Computed values

Calculations on Zr on La's site in La3CuO2S3 in Pnma (site 4c at 0.29 0.25 0.39) with DD-RSH-CAM (remark: further charges may be stable) yield a (+1/0) donor level above the valence band of 2.12 eV and a (+1/0) donor level below the conduction band of 0.03 eV. Calculations on the Cl_{O} defect in sodium dipotassium citrate in P-1 (Wyckoff position 2i (0.41, 0.09, 0.2)) with HSE06 yield a (+1/0) donor level above the valence band of 3.28 eV, a (+1/0) donor level below the conduction band of 2.96 eV, a (0/-1) acceptor level above the valence band of 4.09 eV and a (0/-1) acceptor level below the conduction band of 2.15 eV. With HSE06, we obtain for the O_{i} defect in TiSn2O4 in P4_2/mbc (remark: further charges may be stable) a (0/-2) transition level above the valence band of 1.14 eV and a (0/-2) transition level below the conduction band of 0.81 eV. Calculations on the Va_{O} defect in samarium borate in P-1 (Wyckoff position 2i (0.03, 0.03, 0.77)) with HSE06 (remark: further charges may be stable; 4f levels left out) yield a (+2/0) transition level above the valence band of 4.15 eV, a (+2/0) transition level below the conduction band of 2.82 eV, a (0/-1) acceptor level above the valence band of 5.79 eV, a (0/-1) acceptor level below the conduction band of 1.18 eV, a (-1/-2) double acceptor level above the valence band of 5.86 eV and a (-1/-2) double acceptor level below the conduction band of 1.10 eV. With r²SCAN with HSE06 band edges, we obtain for Mg on In's site in InAlN2 in Pna21 (remark: further charges may be stable) a (0/-1) acceptor level above the valence band of 0.64 eV and a (0/-1) acceptor level below the conduction band of 2.14 eV. Calculations on the Mg_{Si} defect in 4H-silicon carbide with HSE06 yield a (+1/0) donor level above the valence band of 0.32 eV, a (+1/0) donor level below the conduction band of 2.82 eV, a (0/-1) acceptor level above the valence band of 0.69 eV, a (0/-1) acceptor level below the conduction band of 2.45 eV, a (-1/-2) double acceptor level above the valence band of 1.15 eV and a (-1/-2) double acceptor level below the conduction band of 1.99 eV. Calculations on N on O's site next to Ti on Hf's site in monoclinic HfO2 in P21/c with HSE06 (remark: the host may rearrange around N_O–Ti_Hf(+5)) yield a (+5/+3) transition level above the valence band of 0.82 eV and a (+5/+3) transition level below the conduction band of 4.87 eV. Calculations on the F_{Se} defect in ordered ZnTe0.75Se0.25 in P-43m with r²SCAN+rVV10 with HSE06 band edges yield a (+1/-1) transition level above the valence band of 1.38 eV and a (+1/-1) transition level below the conduction band of 0.71 eV. Calculations on the Va_{B} defect in bismuth orthoborate in P2_1/c with r²SCAN with HSE06 band edges yield a (+2/+1) double donor level above the valence band of 0.71 eV, a (+2/+1) double donor level below the conduction band of 3.72 eV, a (+1/-1) transition level above the valence band of 1.26 eV, a (+1/-1) transition level below the conduction band of 3.17 eV, a (-1/-3) transition level above the valence band of 1.42 eV and a (-1/-3) transition level below the conduction band of 3.01 eV. With r²SCAN+rVV10 with HSE06 band edges, we obtain for the N_{Se} defect in Ba6Te3SeS2 in C2/m a (+1/0) donor level above the valence band of 0.30 eV, a (+1/0) donor level below the conduction band of 2.05 eV, a (0/-1) acceptor level above the valence band of 1.31 eV and a (0/-1) acceptor level below the conduction band of 1.04 eV. With PBE0, we obtain for the Al_{Ga}-S_{O} complex in beta-gallium oxide a (+2/0) transition level above the valence band of 1.97 eV. Calculations on the Mg_{Zr}-Mg_{Zr} complex in monoclinic zirconia in P2_1/c with PBE0 yield a (-2/-4) transition level above the valence band of 2.33 eV.